Computed values

r2SCAN+U+rVV10 run on Rb₃KMn₂Cl₈ [P3̄m1, no. 164] finished: EFG V_zz (K) = -1.45 ×10²¹ V/m², η_Q(K) = 0.00, K quadrupolar coupling magnitude = 2.11 MHz, position of the highest-frequency peak in the potassium NQR spectrum = 1.06 MHz, EFG V_zz (Mn) = -3.70 ×10²¹ V/m², η_Q(Mn) = 0.00
r2SCAN run on Ag14ZnSn [Amm2] finished: EFG V_zz (Zn) = -0.89 ×10²¹ V/m², η_Q(Zn) = 0.43, Zn quadrupolar coupling magnitude = 2.63 MHz, position of the highest-frequency peak in the zinc NQR spectrum = 0.763 MHz
r2SCAN run on Sr₂In₃Ga₅ [P4̄m2, no. 115] finished: EFG V_zz (Sr) = 1.58 ×10²¹ V/m², η_Q(Sr) = 0.13, Sr quadrupolar coupling magnitude = 11.7 MHz, position of the highest-frequency peak in the strontium NQR spectrum = 1.94 MHz
r2SCAN run on BaCuO₂Br [Cmcm, no. 63] finished: EFG V_zz (Br) = 2.25 ×10²¹ V/m², η_Q(Br) = 0.03, Br quadrupolar coupling magnitude = 16.8 MHz, position of the highest-frequency peak in the bromine NQR spectrum = 8.42 MHz
r2SCAN run on Y₂Zn₇Ga [P4̄m2, no. 115] finished: EFG V_zz (Y) = 3.77 ×10²¹ V/m², η_Q(Y) = 0.38, EFG V_zz (Ga) = -3.56 ×10²¹ V/m², η_Q(Ga) = 0.00, Ga quadrupolar coupling magnitude = 14.7 MHz, position of the highest-frequency peak in the gallium NQR spectrum = 7.36 MHz
r2SCAN run on Ca₂Ag [Pnma, no. 62] finished: EFG V_zz (Ag) = 4.34 ×10²¹ V/m², η_Q(Ag) = 0.15
r2SCAN+U+rVV10 run on ZnVCl₄ [P2/m, no. 10] finished: EFG V_zz (Zn) = 0.51 ×10²¹ V/m², η_Q(Zn) = 0.08, Zn quadrupolar coupling magnitude = 1.50 MHz, position of the highest-frequency peak in the zinc NQR spectrum = 0.450 MHz, EFG V_zz (V) = -0.32 ×10²¹ V/m², η_Q(V) = 0.17
r2SCAN+rVV10 run on CsBiSiS₄ [P2₁/c, no. 14] finished: EFG V_zz (Cs) = 5.81 ×10²¹ V/m², η_Q(Cs) = 0.27, Cs quadrupolar coupling magnitude = 0.482 MHz, position of the highest-frequency peak in the cesium NQR spectrum = 0.102 MHz, EFG V_zz (Bi) = 8.86 ×10²¹ V/m², η_Q(Bi) = 0.05
r2SCAN run on Zr₃Mn₂Rh [P4/mmm, no. 123] finished: EFG V_zz (Mn) = 0.94 ×10²¹ V/m², η_Q(Mn) = 0.00, Mn quadrupolar coupling magnitude = 7.51 MHz, position of the highest-frequency peak in the manganese NQR spectrum = 2.25 MHz, EFG V_zz (Rh) = -5.01 ×10²¹ V/m², η_Q(Rh) = 0.00
r2SCAN+rVV10 run on Hf₂I₃Br₃ [P6̄2m, no. 189] finished: EFG V_zz (Hf) = -29.8 ×10²¹ V/m², η_Q(Hf) = 0.00, Hf quadrupolar coupling magnitude = 2427 MHz, position of the highest-frequency peak in the hafnium NQR spectrum = 520 MHz, EFG V_zz (I) = 15.7 ×10²¹ V/m², η_Q(I) = 0.90
r2SCAN+U+rVV10 run on RbAgCoCl₄ [P2₁/m, no. 11] finished: EFG V_zz (Co) = 0.68 ×10²¹ V/m², η_Q(Co) = 0.09, Co quadrupolar coupling magnitude = 6.91 MHz, position of the highest-frequency peak in the cobalt NQR spectrum = 1.48 MHz
r2SCAN+rVV10 run on PbBi₆Te₁₀ [R3̄m, no. 166] finished: EFG V_zz (Pb) = -0.48 ×10²¹ V/m², η_Q(Pb) = 0.00
r2SCAN+U run on Li₄NiWO₆ [C2, no. 5] finished: EFG V_zz (Ni) = -0.70 ×10²¹ V/m², η_Q(Ni) = 0.98, Ni quadrupolar coupling magnitude = 2.73 MHz, position of the highest-frequency peak in the nickel NQR spectrum = 1.57 MHz, EFG V_zz (W) = -5.53 ×10²¹ V/m², η_Q(W) = 0.26
r2SCAN run on CaZn2AlSi [I-4m2] finished: EFG V_zz (Ca) = 1.47 ×10²¹ V/m², η_Q(Ca) = 0.00, Ca quadrupolar coupling magnitude = 1.45 MHz, position of the highest-frequency peak in the calcium NQR spectrum = 0.311 MHz, EFG V_zz (Zn) = -4.22 ×10²¹ V/m², η_Q(Zn) = 0.52
r2SCAN run on MgAl₅ [P1, no. 1] finished: EFG V_zz (Mg) = 0.05 ×10²¹ V/m², η_Q(Mg) = 0.72, Mg quadrupolar coupling magnitude = 0.235 MHz, position of the highest-frequency peak in the magnesium NQR spectrum = 0.065 MHz
r2SCAN run on Mn(BH₄)₂ [P4̄n2, no. 118] finished: EFG V_zz (Mn) = -0.70 ×10²¹ V/m², η_Q(Mn) = 0.00, Mn quadrupolar coupling magnitude = 5.59 MHz, position of the highest-frequency peak in the manganese NQR spectrum = 1.68 MHz, EFG V_zz (B) = 0.41 ×10²¹ V/m², η_Q(B) = 0.05
r2SCAN+rVV10 run on C₁₁H₁₁BrN₂O₂ [P2₁, no. 4] finished: EFG V_zz (Br) = 73.0 ×10²¹ V/m², η_Q(Br) = 0.09, Br quadrupolar coupling magnitude = 545 MHz, position of the highest-frequency peak in the bromine NQR spectrum = 273 MHz
r2SCAN run on BaCaGa₄ [Imm2, no. 44] finished: EFG V_zz (Ba) = 9.55 ×10²¹ V/m², η_Q(Ba) = 0.33, Ba quadrupolar coupling magnitude = 54.5 MHz, position of the highest-frequency peak in the barium NQR spectrum = 27.7 MHz, EFG V_zz (Ca) = 0.98 ×10²¹ V/m², η_Q(Ca) = 0.17
r2SCAN run on Ba4Mg6F19 [I23] finished: EFG V_zz (Ba) = 5.22 ×10²¹ V/m², η_Q(Ba) = 0.00, Ba quadrupolar coupling magnitude = 29.8 MHz, position of the highest-frequency peak in the barium NQR spectrum = 14.9 MHz, EFG V_zz (Mg) = 0.25 ×10²¹ V/m², η_Q(Mg) = 0.28
r2SCAN run on AgAuZn₅ [P4/mmm, no. 123] finished: EFG V_zz (Ag) = -3.26 ×10²¹ V/m², η_Q(Ag) = 0.00
r2SCAN run on MgZnSi [Pnma, no. 62] finished: EFG V_zz (Mg) = -0.36 ×10²¹ V/m², η_Q(Mg) = 0.38, Mg quadrupolar coupling magnitude = 1.72 MHz, position of the highest-frequency peak in the magnesium NQR spectrum = 0.502 MHz, EFG V_zz (Zn) = -1.64 ×10²¹ V/m², η_Q(Zn) = 0.54
r2SCAN+rVV10 run on TlAgHgCl5 [C2/c] finished: EFG V_zz (Tl) = -7.29 ×10²¹ V/m², η_Q(Tl) = 0.76
r2SCAN+U run on Sr₃CaFe₄O₁₂ [P4/mmm, no. 123] finished: EFG V_zz (Ca) = -0.24 ×10²¹ V/m², η_Q(Ca) = 0.00, Ca quadrupolar coupling magnitude = 0.232 MHz, position of the highest-frequency peak in the calcium NQR spectrum = 0.050 MHz
r2SCAN run on LaHfRh [P4/nmm, no. 129] finished: EFG V_zz (La) = 3.51 ×10²¹ V/m², η_Q(La) = 0.00, La quadrupolar coupling magnitude = 17.5 MHz, position of the highest-frequency peak in the lanthanum NQR spectrum = 3.75 MHz, EFG V_zz (Hf) = 16.4 ×10²¹ V/m², η_Q(Hf) = 0.00
r2SCAN run on Pd6AuAs [C2/m] finished: EFG V_zz (As) = -7.34 ×10²¹ V/m², η_Q(As) = 0.00, As quadrupolar coupling magnitude = 55.2 MHz, position of the highest-frequency peak in the arsenic NQR spectrum = 27.6 MHz
r2SCAN+rVV10 run on CuZn₂SnSe₄ [I4̄2m, no. 121] finished: EFG V_zz (Cu) = -0.48 ×10²¹ V/m², η_Q(Cu) = 0.00, Cu quadrupolar coupling magnitude = 2.54 MHz, position of the highest-frequency peak in the copper NQR spectrum = 1.27 MHz, EFG V_zz (Zn) = 0.95 ×10²¹ V/m², η_Q(Zn) = 0.00
r2SCAN run on BaAlF₆ [R3̄m, no. 166] finished: EFG V_zz (Ba) = 5.59 ×10²¹ V/m², η_Q(Ba) = 0.00, Ba quadrupolar coupling magnitude = 31.9 MHz, position of the highest-frequency peak in the barium NQR spectrum = 15.9 MHz, EFG V_zz (Al) = -0.39 ×10²¹ V/m², η_Q(Al) = 0.00
r2SCAN run on Mn4AuGeN2 [P-6m2] finished: EFG V_zz (Ge) = -15.7 ×10²¹ V/m², η_Q(Ge) = 0.42, Ge quadrupolar coupling magnitude = 74.4 MHz, position of the highest-frequency peak in the germanium NQR spectrum = 12.2 MHz, EFG V_zz (N) = 0.41 ×10²¹ V/m²
r2SCAN run on La₅Ru₃Zn₂ [I2₁3, no. 199] finished: EFG V_zz (Ru) = -16.2 ×10²¹ V/m², η_Q(Ru) = 0.60, Ru quadrupolar coupling magnitude = 180 MHz, position of the highest-frequency peak in the ruthenium NQR spectrum = 50.8 MHz, EFG V_zz (Zn) = 8.10 ×10²¹ V/m², η_Q(Zn) = 0.00
r2SCAN run on Pt9AuAl2 [P4/mmm] finished: EFG V_zz (Al) = -0.22 ×10²¹ V/m², η_Q(Al) = 0.00, Al quadrupolar coupling magnitude = 0.777 MHz, position of the highest-frequency peak in the aluminum NQR spectrum = 0.233 MHz
r2SCAN+rVV10 run on NaLiPo [P4/nmm, no. 129] finished: EFG V_zz (Na) = 0.106 ×10²¹ V/m², η_Q(Na) = 0.00, Na quadrupolar coupling magnitude = 0.266 MHz, position of the highest-frequency peak in the sodium NQR spectrum = 0.133 MHz, EFG V_zz (Li) = -0.008 ×10²¹ V/m², η_Q(Li) = 0.00
r2SCAN run on MgNiGa6 [R-3m] finished: EFG V_zz (Mg) = 1.38 ×10²¹ V/m², η_Q(Mg) = 0.00, Mg quadrupolar coupling magnitude = 6.65 MHz, position of the highest-frequency peak in the magnesium NQR spectrum = 2.00 MHz, EFG V_zz (Ni) = -1.02 ×10²¹ V/m², η_Q(Ni) = 0.00